chalcopyrite BeSnP2, P antisite on the Sn site (P_Sn)
functional: r2SCAN with HSE06 band edges
(+/0) level relative to the valence band maximum: 1.31 eV
(+/0) level's depth below the conduction band minimum: 0.33 eV

TaFe4Pt (space group F-43m)
functional: DFT-r2SCAN
minimum Fe–Fe interatomic distance: 2.38 Å
shortest Fe–Pt distance: 2.81 Å
shortest Ta–Fe distance: 2.81 Å

TaRuAs (space group F-43m)
functional: DFT-r2SCAN
remark: signs depend on the cell's orientation
second-harmonic generation coefficient d14: -33.2 pm/V

NbW2Mo (space group F-43m)
functional: DFT-r2SCAN
elastic constant C11: 482 GPa
elastic constant C12: 168 GPa
elastic constant C44: 101 GPa

SrAg11Zn (space group C2/m)
functional: DFT-r2SCAN
imaginary part of the dielectric constant due to interband transitions at 0.5 eV: 92
imaginary part of the dielectric constant due to interband transitions at 0.75 eV: 59
imaginary part of the dielectric constant due to interband transitions at 1 eV: 44
imaginary part of the dielectric constant due to interband transitions at 1.25 eV: 22
imaginary part of the dielectric constant due to interband transitions at 1.5 eV: 13
imaginary part of the dielectric constant due to interband transitions at 2 eV: 6.1

GdFe2Ge2 (space group I4/mmm), (105) slab
functional: DFT-r2SCAN
electron work function: 3.73 eV

AgAuGa2O4 (space group P-6m2)
functional: DFT-r2SCAN
average self-force constant of Ag: 141 N/m
average self-force constant of Au: 178 N/m
average self-force constant of Ga: 264 N/m
average self-force constant of O: 223 N/m

I4/mmm TiGa3(101) on P6/mmm SrPd5(0001)
functional: r2SCAN+rVV10
work of separation W_sep: 4.20 J/m²
shortest interatomic distance across the interface: 2.40 Å
contact potential difference V_CPD: -0.56 eV

RhSi (space group Pnma)
functional: DFT-r2SCAN
charge-current spin polarization P_j (majority spin positive): 0.00 %
smallest principal value of the plasma frequency tensor: 1.23 eV
plasma frequency maximized over polarization directions: 3.46 eV
resistivity–mean free path product: 29.0 10⁻¹⁶ Ω m²
product of bulk resistivity and mean free path along the most favourable axis: 16.2 10⁻¹⁶ Ω m²
resistivity × electron MFP, worst axis: 106.2 10⁻¹⁶ Ω m²

CaNi4Cu8 (space group I4/mmm)
functional: DFT-r2SCAN
3d-projected electron count per Ni site in the occupied bands: 9.0
mean energy of the filled nickel 3d states measured from the Fermi level: -1.63 eV
3d-projected electron count per Cu site in the occupied bands: 9.8
mean energy of the filled copper 3d states measured from the Fermi level: -2.96 eV

2H-WSe2 (space group P63/mmc), Re on W's site
functional: DFT-HSE06
remark: the donor level of Re_W is probably too deep
(+/0) level relative to the valence band maximum: 1.09 eV
(+/0) level's depth below the conduction band minimum: 0.36 eV
(0/-) level relative to the valence band maximum: 1.41 eV
(0/-) level's depth below the conduction band minimum: 0.04 eV

Cs3RbK2As2 (space group P3m1), lattice fixed to that of Cs3RbK2Sb2
functional: HSEsol
computed E_g (direct): 0.386 eV

Ga2Se2Te (space group I41md), +1% biaxial strain in the (100) plane
functional: MS2
remark: doubtful
CBM effective mass: 0.42 mₑ

ordered RuSi0.75Ge0.25 (space group R3), -2.4% [1-100] uniaxial strain
functional: DFT-HSE06
computed E_g (direct): 0.785 eV
ΔE vs. the undeformed cell: 8.056 meV/atom
uniaxial stress σ (positive in tension): -8.321 GPa

Bi3InSn2Se8 (space group C2/m), Sn antisite on the Bi site (Sn_Bi), under growth conditions most conducive to the defect, on the 2a site at (0, 0, 0)
functional: r2SCAN+rVV10 with HSE06 band edges
remark: further charges may be stable
midgap formation energy: 0.26 eV

Ag2ZnSiSe4 (space group I-4)
functional: DFT-HSE06
computed band gap: 1.98 eV

Sc3Cu2 (space group P4/mmm)
functional: DFT-r2SCAN
remark: metallic, and in good metals electrons carry most of the heat
bulk/shear modulus ratio: 1.91
compressional wave velocity: 5.45 km s⁻¹
S-wave velocity V_S: 3.02 km s⁻¹
Debye-averaged speed of sound: 3.37 km s⁻¹
Debye temp.: 378 K
κ_min: 0.91 W/mK

CaRhGa4 (space group Pmma)
functional: DFT-r2SCAN
mean imaginary part of the interband dielectric function from 800 to 2500 nm: 21

La2AgGa (space group Fm-3m)
functional: DFT-r2SCAN
L*: 81
CIELAB a*: -6
b*: 2
CIELAB chroma C*: 6

AgCu3In4Te8 (space group P1)
functional: r2SCAN+rVV10 and r2SCAN
mean polar LO phonon energy: 20 meV

Cs4CdZnSi2 (space group C2/m)
functional: DFT-r2SCAN
CBM effective mass: 0.50 mₑ

Nb3SIBr3Cl3 (space group P3m1)
functional: r2SCAN+rVV10
E_form: -1.34 eV per atom

C18H16CoN6O2S2 (space group P-1)
functional: r2SCAN+rVV10
hole DOS effective mass: 7.6 mₑ
valence band effective density of states N_v at 300 K: 5.2e+20 cm^-3
ΔE to next VB (same spin): 0.12 eV
energy separation between the spin-up and spin-down valence-band maxima: 0.43 eV

Mg4Cu4As3P (space group I4mm)
functional: DFT-r2SCAN
V/N: 16.0 Å³/atom